DFT results

Li3SbS4 (space group I-42m, #121)
functional: r2SCAN
cell volume V: 348.6 Å³
number of atoms in the cell: 16
volume per atom: 21.79 Å³